DFT results

Within HSE06+D3, AlB2-type holmium diboride is found to have a cell volume V (Z = 1) of 34.26 Å³ and a volume per atom of 11.42 Å³.
intermetallic Pt5Au3Ag2 (#1) was studied in GGA-PBEsol, where its cell volume V equals 158.5 Å³, its number of atoms in the cell equals 10 and its volume per atom equals 15.85 Å³.
CoMnF8 (C2/m) was studied in r2SCAN+U, where its cell volume V equals 232.2 Å³ and its number of formula units Z equals 2.
Within LDA, barium calcium silicide (BaCaSi) (#62) is found to have a cell volume V (Z = 4) of 368.5 Å³.
InSn2Br5 (I4/mcm) was studied in r²SCAN, where its cell volume V (Z = 4) equals 1029 Å³.
NaPPdSe4 (#140) was studied in r2SCAN+rVV10, where its cell volume V equals 728.0 Å³ and its number of atoms in the cell equals 28.
BNNiOSr2 (#129) was studied in r2SCAN+rVV10, where its cell volume V (12 atoms) equals 172.3 Å³.
CHf3N3V (#107) was studied in GGA-PBEsol (remark: doubtful), where its cell volume V equals 176.8 Å³ and its number of formula units Z equals 2.
hafnium zirconium niobium nitride (HfZrNbN3) (#186) was studied in OFR2, where its cell volume V equals 135.3 Å³ and its number of formula units Z equals 2.
Al2SSe3Tl2 (#156) was studied in PET-OMat-S (machine-learned potential), where its cell volume V equals 188.6 Å³, its number of formula units Z equals 1 and its volume per atom equals 23.57 Å³.
Cd2SSe (#12) was studied in SevenNet-0 (machine-learned potential), where its cell volume V equals 178.2 Å³ and its number of formula units Z equals 2.
zinc-blende GaSb (F-43m) was studied in r²SCAN, where its cell volume V equals 231.0 Å³ and its number of formula units Z equals 4.